Simulation summary

Pb2Cu3InO7 (Pmmm) by r2SCAN → conventional cell volume 162.1 Å³, number of formula units Z 1
TiMn2Ga5 (I4/mmm) by r2SCAN → unit-cell volume (16 atoms) 233.9 Å³
Mn8Co (I4/mmm) by r2SCAN → cell volume (18 atoms) 253.1 Å³
hcp Nb (P63/mmc) by ADP (force field) (remark: doubtful: it relaxed to a cell whose proportions differ from the given one's by over 8%) → cell volume V 34.48 Å³, number of atoms in the cell 2, volume per atom 17.24 Å³
SnCoTh (P-62m, no. 189) by r2SCAN → cell volume V (Z = 3) 189.0 Å³
IrCo5 (P-62m) by PBEsol → unit cell volume 66.38 Å³, number of atoms in the cell 6
AlIn₂Sb₃ (I-4m2, no. 119) by PBEsol → unit cell volume 392.9 Å³, number of formula units Z 2, volume per atom 32.74 Å³
chalcopyrite AgAlSe2 (I-42d) by PBEsol → conventional cell volume 385.2 Å³, number of atoms in the cell 16, volume per atom 24.08 Å³
HfS (I4₁md, no. 109) by r2SCAN → cell volume (8 atoms) 136.1 Å³
BaGa2O3S (Imm2) by r2SCAN → volume of the conventional unit cell (Z = 4) 489.2 Å³
AgCo (P-6m2, no. 187) by SevenNet-l3i5 (machine-learned potential) → unit cell volume (Z = 1) 29.18 Å³
Co₄FeCr₃ (Fmm2, no. 42) by PBEsol → cell volume V 330.8 Å³, number of formula units Z 4
B2 FeTi by revPBE → volume of the conventional unit cell (Z = 1) 26.45 Å³, volume per atom 13.23 Å³
MgAgAs-type SnNiHf by HSE06 → cell volume V 224.0 Å³, number of formula units Z 4
Nb2C (Pnma) by HSE06 → cell volume 166.1 Å³, number of formula units Z 4
BiBr₃ (C2/m, no. 12) by r2SCAN+rVV10 → unit-cell volume (16 atoms) 564.3 Å³
AuBi₂O₄Br (I4/mcm, no. 140) by r2SCAN+rVV10 → unit cell volume 549.1 Å³, number of formula units Z 4
Zr₂Hf₅N₂ (C2/m, no. 12) by r2SCAN → cell volume 327.1 Å³, number of formula units Z 2, volume per atom 18.17 Å³
Sn₃C (R-3m, no. 166) by AM05 → volume of the conventional unit cell (hexagonal axes) 246.1 Å³, number of formula units Z 3
Th₂N₂Se (P-3m1, no. 164) by r2SCAN → unit cell volume (5 atoms) 101.7 Å³
YRb₃F₆ (I4/mmm, no. 139) by PBE+U → unit cell volume 474.4 Å³, number of formula units Z 2
Bi₄SnCa₃ (Pmn2₁, no. 31) by r2SCAN+rVV10 → cell volume (Z = 2) 484.3 Å³
PaHoBa₂Sb₄ (P2/m, no. 10) by r2SCAN+rVV10 → cell volume V 283.1 Å³, number of formula units Z 1
GaInSeTe (Ima2, no. 46) by PET-MAD-S 1.6 (machine-learned potential) → volume of the unit cell 458.7 Å³, number of atoms in the cell 16
AlZn₂Y₃Mg₃ (P-62m, no. 189) by MS0 → volume of the conventional unit cell (Z = 1) 207.6 Å³, volume per atom 23.07 Å³
ZrNpO₃ (Pmc2₁, no. 26) by r2SCAN+U → cell volume V (20 atoms) 268.8 Å³
SnTa₈ (I4/mmm, no. 139) by r2SCAN → unit cell volume (Z = 2) 331.9 Å³
Ga₂NiCo₄Rh (R-3m, no. 166) by PBEsol → unit cell volume (hexagonal axes) 276.9 Å³, number of atoms in the cell 24
B₂O₃ (Pc, no. 7) by r2SCAN → unit cell volume 943.6 Å³, number of atoms in the cell 70
Mg₄SiGe (P4/mmm, no. 123) by PET-MAD-S 1.6+D3(BJ) (machine-learned potential) → unit-cell volume (6 atoms) 125.4 Å³
LuCuAs2 (P4/nmm) by r2SCAN → volume of the conventional unit cell (Z = 2) 143.1 Å³
Ta₄SrBaO₁₂ (P2/m, no. 10) by HISS → volume of the conventional unit cell 242.3 Å³, number of formula units Z 1